Calculated properties

Task: estimate the r2SCAN result for Na3In3HfS8 [R-3m].
Answer: mn* parallel to the (001) plane 0.40 m_0 and electron effective mass along the c axis 2.2 m_0

Task: estimate the r2SCAN result for SrMgF4 (strontium magnesium fluoride) [Cmc21, No. 36].
Answer: electron effective mass me* along the b direction 0.53 m_0, electron effective mass along the c axis 0.58 m_0 and effective electron mass in the a direction 0.62 m_0

Q: What does r2SCAN give for ZrTiO4 (zirconium titanate) [C2/m, No. 12]?
A: The electron effective mass me* along the b direction is 1.9 m_0, the mn* at 6° to the bc-plane normal is 3.2 m_0 and the electron effective mass along a direction 6° from [001] is 18 m_0.

Q: What does r2SCAN give for CeTh4O10 [R-3m, No. 166]?
A: The mn* parallel to the (001) plane is 7.4 m_0.